First-principles data

Calculations on ZrGaAl<sub>6</sub> in Cmmm with DFT-r2SCAN yield an energy above hull of 121 meV/atom, a cohesive energy of 3.91 eV/atom, a states at Fermi level of 0.37 per eV per atom, an unenhanced Sommerfeld coefficient of 7.04 mJ/(mol K²) and a density of 3.95 g/cm³.
With PET-OMat, harmonic, on a structure that the potential relaxed and DFT didn't, we obtain for WNiRu in P-6m2 a ratio of the lowest phonon gap's upper edge to its lower (1 if there is no gap) by a learned potential of 1, a zero-point energy by a learned potential of 31.5 meV per atom and a vibrational entropy at 298 K by a learned potential of 96.9 J/(mol K).
Calculations on IrPt<sub>2</sub>Zn<sub>5</sub> in I4/mmm with DFT-r2SCAN yield an energy above hull of 99 meV/atom, a cohesive energy of 3.60 eV/atom, a states at Fermi level of 0.30 per eV per atom, an unenhanced Sommerfeld coefficient of 5.60 mJ/(mol K²), a density of 13.52 g/cm³ and a formation energy with spin-orbit coupling of -0.344 eV/atom.
Calculations on Mg<sub>2</sub>AuZn<sub>6</sub> in C2/m with DFT-r2SCAN yield an energy above hull of 30 meV/atom, a cohesive energy of 1.91 eV/atom, a states at Fermi level of 0.22 per eV per atom, an unenhanced Sommerfeld coefficient of 4.77 mJ/(mol K²), a density of 7.27 g/cm³ and a formation energy with spin-orbit coupling of -0.178 eV/atom.
Calculations on Cr2GeC in P63/mmc (double counting: fixed, bands: pbesol, kelvin: 600) with PBEsol+DMFT at 600 K with a fixed double counting, paramagnetic yield a paramagnet's gap by DMFT of 0.0 eV, a mass enhancement by DMFT of 1.72, an electronic heat capacity coefficient γ by DMFT, per formula unit of 17.2 mJ/(mol K²), a paramagnet's largest lasting local moment along one axis by DMFT of 0.78 μB and a largest instantaneous local moment along one axis by DMFT of 2.14 μB. As measured, Cr2GeC (Cr2AlC type, P63/mmc) has a band gap of 0 eV (a metal, no gap) and a Sommerfeld coefficient of 26.12 mJ/(mol K²) (specific heat).
Calculations on Sr3Au2Ga4 in C2/m with DFT-r2SCAN yield an energy above hull of 23 meV/atom, a cohesive energy of 3.28 eV/atom, a states at Fermi level of 0.46 per eV per atom, an unenhanced Sommerfeld coefficient of 9.81 mJ/(mol K²), a density of 6.80 g/cm³ and a formation energy with spin-orbit coupling of -0.671 eV/atom.
Calculations on CuPd2S4 in Cmmm with DFT-r2SCAN yield an energy above hull of 34 meV/atom, a cohesive energy of 3.75 eV/atom, a states at Fermi level of 0.18 per eV per atom, an unenhanced Sommerfeld coefficient of 2.87 mJ/(mol K²) and a density of 5.44 g/cm³.
With DFT-r2SCAN, we obtain for ErPt<sub>2</sub>Si<sub>2</sub> in I4/mmm (remark: 4f levels left out) an energy above hull of 67 meV/atom, a states at Fermi level of 0.52 per eV per atom, an unenhanced Sommerfeld coefficient of 6.15 mJ/(mol K²), a density of 12.08 g/cm³ and a formation energy with spin-orbit coupling of -1.054 eV/atom.
With DFT-r2SCAN, we obtain for Ba<sub>2</sub>ZrTaO<sub>6</sub> in Fm-3m an energy above hull of 15 meV/atom, a cohesive energy of 6.85 eV/atom, a states at Fermi level of 0.20 per eV per atom, an unenhanced Sommerfeld coefficient of 4.8 mJ/(mol K²), a density of 7.47 g/cm³ and a formation energy with spin-orbit coupling of -3.373 eV/atom.
With PET-OMAD-S (machine-learned potential), we obtain for MgLaYAl in F-43m a lowest optical phonon at the zone centre (negative if imaginary) of 132.6 cm⁻¹, a mean linear thermal expansion coefficient at 300 K of 13.23 10⁻⁶/K, a mean Grüneisen parameter at 300 K of 1.229, a heat capacity at constant pressure at 300 K of 96.48 J/(mol K) and an entropy at 298.15 K of 149.60 J/(mol K).
With PBEsol+DMFT, we obtain for TaTi<sub>2</sub>Se<sub>6</sub> in C2/m an electronic heat capacity coefficient γ of 10.206 mJ/(mol K²).
Calculations on Sr2FeSnO6 in P4/mmm, no. 123 with r2SCAN+U yield an energy above hull of 60 meV/atom, a states at Fermi level of 0.14 per eV per atom, an unenhanced Sommerfeld coefficient of 3.4 mJ/(mol K²), a density of 5.94 g/cm³ and a formation energy with spin-orbit coupling of -2.341 eV/atom.
With PET-OMat, harmonic, on a structure that the potential relaxed and DFT didn't, we obtain for YCoHfN<sub>3</sub> in Pnma a ratio of the lowest phonon gap's upper edge to its lower (1 if there is no gap) by a learned potential of 1.35, a zero-point energy by a learned potential of 61.9 meV per atom and a vibrational entropy at 298 K by a learned potential of 128.4 J/(mol K).
Calculations on CaCuF5 in C2/c with DFT-r2SCAN yield an isochoric heat capacity (50 K) of 28.7 J/(mol K), an isochoric heat capacity (100 K) of 72.1 J/(mol K), an isochoric heat capacity (200 K) of 124.6 J/(mol K), an isochoric heat capacity (298 K) of 147.0 J/(mol K), an isochoric heat capacity (600 K) of 166.6 J/(mol K) and an isochoric heat capacity (1000 K) of 171.5 J/(mol K).
With PBEsol+DMFT, we obtain for Ti<sub>5</sub>TaSb<sub>2</sub> in P-4m2 an electronic heat capacity coefficient γ of 38.304 mJ/(mol K²).
With DFT-r2SCAN, we obtain for USF in P4/nmm an energy above hull of 0.0 meV/atom, a cohesive energy of 5.99 eV/atom, a states at Fermi level of 0.23 per eV per atom, an unenhanced Sommerfeld coefficient of 1.65 mJ/(mol K²) and a density of 8.83 g/cm³.